{"compound": "Ni₁₂Pt₂FeMn", "space_group": "P4/mmm", "system": "neutral Ni-on-Pt antisite (site 2 of 2), 32-atom supercell, referenced to the pure elements", "method": "r²SCAN", "remark": "doubtful: it includes the strain energy of another functional's geometry", "defect formation energy [eV]": 0.13}